First-principles data

HSE06+D3(BJ) gives Al4Se3S3 [Cm] a volume of the conventional unit cell of 405.7 Å³ and a number of formula units Z of 2.